We ran r²SCAN on Ca5Ag2Ge (calcium silver germanide) [I4/mcm, #140] and found that its B_0 is 36 GPa.
When intermetallic TiPt [Pnma, #62] is calculated with r²SCAN, the titanium 3d density of states at the Fermi energy per eV per titanium atom is 0.75 and the platinum 5d density of states at the Fermi energy per eV per platinum atom is 0.13.